DFT results

OsHBr₆ (C2/m) was studied in DFT (LDA), where its total magnetic moment equals 0.00 μB per formula unit.